formula & symmetry & system & theory & thermopower at 600 K for electron doping of 10²¹ cm⁻³ in the DOS scattering model [μV K⁻¹] & thermopower at 600 K for hole doping of 10²¹ cm⁻³ in the DOS scattering model [μV K⁻¹] \\
\hline
Li$_2$Mo$_3$S$_4$ & R$\bar{3}$ & temperature: 600, bands: hse06, doping: 21 & Boltzmann transport with scattering in proportion to the density of states (r2SCAN's bands fitted to HSE06's, with spin-orbit coupling) & -127 & 192 \\